Computed values

r²SCAN predicts that tetragonal cobalt aluminum silicide Co4Al3Si (P4/mmm, #123) has a real part of the relative permittivity at 633 nm of 3.4 and an imaginary part of the dielectric function at 633 nm of 13.

r²SCAN gives orthorhombic lanthanum yttrium gold silicide LaYAuSi3 (Fmmm, #69) an Au 5d electron count per atom (filled states) of 9.5, a normalized first moment of the occupied Au 5d projected density of states about EF of -5.95 eV, a Si 3p electron count per atom (filled states) of 3.0 and a normalized first moment of the occupied Si 3p projected density of states about EF of -3.80 eV.

r²SCAN gives TaOsP (F-43m) a volume of 16 Å3/atom.

HSE06+SOC predicts that monoclinic bismuth magnesium sulfide Bi2MgS4 (C2/m, #12) has a relaxation-time-normalized electrical conductivity of the undoped crystal at 900 K of 0.00014 ×10¹⁸ per Ω m s.

r2SCAN+rVV10 predicts that the IrO2(100)/CaTiO3(001) interface has a minimum interfacial distance of 1.83 angstrom and an interfacial dipole of 1.60 eV.

HSE gives the neutral v_S defect (site 4 of 5) in a sheet of Mo3S5Te (27-atom cell, from the pure elements) (remark: doubtful: it includes the strain energy of another functional's geometry) an energy of formation of 2.8 eV.

HSE gives monoclinic AsBiLa3Sb (C2/c, #15) (at 1.5 GPa) a density of states N(E) averaged over approximately EF ± 0.4 eV of 0.103 states/eV per atom.

LDA predicts that the (10-10) surface of Fe3Al2Ge (P63/mmc) (4.2 Å film) has a work function Φ of 4.4 eV.

PBE+D3 gives monoclinic NaP2S6Sm (P21/c, #14) a formation energy from the elements of -1.0 eV per atom.

r²SCAN gives tetragonal AuIn2IrLi2Mg2 (P-4m2, #115) a color coordinate L* of 79, an a* of 8, a color parameter b* of 25 and a C*ab of 26.

r²SCAN gives trigonal Y3AgGa2 intermetallic (P-3m1, #164) a free-carrier plasma frequency of 2.38 eV, a r.m.s. Fermi speed of 3.01 ×10⁵ m/s, a ρ0 × λ of 28.7 ×10⁻¹⁶ Ω m², a lowest plasma frequency ωp of 2.14 eV, a highest plasma frequency ωp in any direction of 2.49 eV and a ρλ along the most favorable axis of 26.3 ×10⁻¹⁶ Ω m².

r²SCAN predicts that orthorhombic LaYAu3 intermetallic (Cmcm, #63) has an unscreened plasma energy of the conduction electrons of 3.50 eV, a lowest bare plasma energy over all polarisations of 2.73 eV, an energy of the lowest-lying plasmon of 11.95 eV, a quasi-static Q_LSPR (−ε1/ε2) at 633 nm of 0.74, an opaque-surface solar absorptance α_sol of 38 % and a luminous transmittance T_lum for a 10 nm thin film of 40 %.

HSE predicts that rhombohedral cesium rubidium neptunium oxide Cs2RbNp3O12 (R-3m, #166) has a calculated band gap Eg of 2.8 eV.

GGA-PBEsol predicts that the (100) surface of tetragonal Mn3Ni intermetallic (I4/mmm, #139) (5.2 Å film) (remark: doubtful) has a surface formation energy of 3.2 J m-2.

LDA predicts that cubic CaYCuAg intermetallic (F-43m, #216) has a density of states N(E) averaged over approximately EF ± 0.2 eV of 0.693 states/eV per atom and an average band velocity magnitude at EF of 5.294 10⁵ m/s.

r2SCAN+rVV10 gives the BaSrTi2O6(100) [perovskite (110)]/rhombohedral LaAlO3(10-14) interface an ideal work of separation of 3.48 J m-2, a minimum interfacial distance of 1.90 angstrom and an interfacial dipole of -0.39 eV.